PuTlTeO6 (space group C2/m) was studied in r²SCAN, where its absolute local spin moment on Pu including SOC equals 2.51 μ_B.
Within r²SCAN, Cu3AsS4 (space group P-43m) is found to have a ħω_p of 2.1 eV, a root mean square electron velocity on the Fermi surface of 0.36 ×10⁶ m/s, an electron–phonon coupling-weighted log-average phonon energy ħω_log of 17 meV, a λ-weighted rms phonon frequency √⟨ω²⟩ of 22 meV, a λ⟨ω²⟩ of 120 meV² and a phonon energy at 50% of the integrated e-ph coupling strength λ of 18 meV.